Simulation summary

r²SCAN+rVV10 gives Cr2SnSe5 in C2/m a unit-cell volume of 705.0 Å³, a number of atoms in the cell of 32 and a volume per atom of 22.03 Å³.

DFT (PBEsol) predicts that Gd2Pd4SiGe3 in Amm2 has a unit-cell volume of 353.7 Å³ and a number of atoms in the cell of 20.

PET-OMat-S (machine-learned potential) predicts that Ba2IrPdIn4 in No. 38 has a unit-cell volume (16 atoms) of 440.3 Å³.

SevenNet-0 (machine-learned potential) predicts that SiO2 in I41/amd has a unit-cell volume (Z = 4) of 105.0 Å³.

MACE-MPA-0 (machine-learned potential) gives wurtzite CdTe in P63mc a unit-cell volume of 147.4 Å³ and a number of formula units Z of 2.

MACE-MPA-0 (machine-learned potential) predicts that rock salt ZnS has a unit-cell volume (8 atoms) of 132.1 Å³.

DFT (r2SCAN) predicts that CdHg5Te6 in No. 157 has a unit-cell volume (Z = 1) of 426.2 Å³.

rev-vdW-DF2 predicts that α-WB has a unit-cell volume (16 atoms) of 166.7 Å³.

r²SCAN+U predicts that NiAlTaO6 in No. 60 has a unit-cell volume (Z = 4) of 361.4 Å³ and a volume per atom of 10.04 Å³.

r²SCAN0 gives Hf7TaO16 in No. 1 a unit-cell volume (Z = 1) of 272.6 Å³.

revPBE predicts that NiCo2S4 in No. 12 has a unit-cell volume of 205.4 Å³ and a number of atoms in the cell of 14.

DFT (PBEsol) predicts that Ir2Cu5 in No. 12 has a unit-cell volume (14 atoms) of 171.7 Å³.